DFT-r2SCAN gives TaAlGe (Cmcm) a cell volume of 193.9 Å³ and a number of formula units Z of 4.